Compound & Symmetry & Case & Functional & Result \\
\hline
CuTi$_{5}$S$_{10}$ & #2 & - & r2SCAN meta-GGA & mean Bader basin volume V$_{Bader}$ of Cu 11.1 Å^3; mean Bader basin volume V$_{Bader}$ of Ti 8.8 Å^3; mean Bader basin volume V$_{Bader}$ of S 24.0 Å^3 \\
YRh$_{2}$Sb$_{2}$ & #129 & - & r2SCAN meta-GGA & ε$_{2}$^inter(0.5 eV) 51; ε$_{2}$^inter(0.75 eV) 27; ε$_{2}$^inter(1 eV) 25; ε$_{2}$^inter(1.25 eV) 24; ε$_{2}$^inter(1.5 eV) 18; ε$_{2}$^inter(2 eV) 12 \\
TaW$_{2}$Mo & #44 & V$_{Ta}^{0}$ defect, 36-atom cell & BEEF-vdW & D(E) averaged from about 0.4 eV below to about 0.4 eV above E$_{F}$ 0.557 states/eV per atom \\
YZr$_{4}$N$_{4}$ & #87 & - & r2SCAN meta-GGA & modulus of elasticity in shear 127 GPa; modulus of elasticity in tension 313 GPa \\
YMgScS4 & Imma & electrons & HSE06 + spin-orbit coupling & peak relaxation-time-normalized power factor at room temperature 6.0 ×10¹⁰ W/(m K² s); peak relaxation-time-normalized power factor at 600 K 21 ×10¹⁰ W/(m K² s); peak relaxation-time-normalized power factor at 900 K 38 ×10¹⁰ W/(m K² s) \\
CsKTe & P4/nmm & - & r2SCAN+rVV10 shifted to the HSE06 gap & threshold energy for direct absorption of 1 per micrometer 3.03 eV; theoretical absorption onset relative to the band gap 0.18 eV; threshold energy for direct absorption of 10 per micrometer 3.61 eV; coefficient of direct absorption for 589 nm light 0.00 per μm; limiting efficiency of a 0.5-micrometre-thick solar cell based on the direct absorption spectrum 4.0 % \\
Ca$_{3}$Cu$_{2}$Ga$_{9}$ & #71 & - & r2SCAN meta-GGA & zz component of the Cu electric-field-gradient tensor in its principal axis system -0.82 ×10²¹ V/m²; (V$_{xx}$ − V$_{yy}$)/V$_{zz}$ at the Cu site 0.07; Cu quadrupolar coupling magnitude 4.37 MHz; highest Cu NQR frequency 2.18 MHz \\
Ag$_{2}$ZnSnS$_{4}$ & #121 & -1% biaxial strain in the (110) plane & vdW-DF3-opt1 & cell volume per atom 22.3 Å³/atom \\
Ca$_{3}$Pd$_{2}$Au$_{2}$Ge$_{4}$ & #71 & - & r2SCAN meta-GGA & E$_{form}$ -0.73 eV atom⁻¹ \\
HgCdBe$_{2}$Se$_{4}$ & #82 & - & r2SCAN+rVV10 & volumetric mass density 6.10 g/cm^3; energy relative to competing phases 26 meV/atom; E$_{coh}$ per atom 3.26 eV atom⁻¹ \\
Al2PAs & R3m & -1.6% biaxial strain in the (10-10) plane & r2SCAN meta-GGA & ΔE vs. the undeformed cell 6.158 meV/atom; avg. in-plane stress (+ = tension) -2.854 GPa \\
CuUBr$_{6}$ & #5 & - & r2SCAN+U+rVV10 & energy above the ground-state hull 0.0 meV/atom; volumetric mass density 5.23 g/cm^3; formation energy with SOC -1.222 eV atom⁻¹ \\
Nb$_{6}$InBi & #200 & - & r2SCAN meta-GGA & real part of the dielectric function at 633 nm -0.22; imaginary part of the dielectric constant at a wavelength of 633 nm 27 \\
MgCrRh$_{4}$Ga$_{2}$ & #123 & - & r2SCAN meta-GGA & log-log slope of magnetic moment versus volume 0.96; bulk modulus B 190 GPa \\
CaH$_{2}$P$_{2}$O$_{7}$ & #15 & N$_{O}$ defect, site 4e at 0 0.53 0.25 & HSE06 hybrid DFT & transition level ε(3+/2+) measured from the VBM 0.71 eV; transition level ε(3+/2+) measured down from the CBM 6.99 eV; transition level ε(0/1−) measured from the VBM 2.66 eV; transition level ε(0/1−) measured down from the CBM 5.04 eV \\
Ag$_{5}$Al$_{3}$ & #115 & V$_{Ag}^{0}$ defect (site 3 of 4), 32-atom cell, Ag-rich & DFT (PBEsol) & ΔE$_{f}$ 0.81 eV \\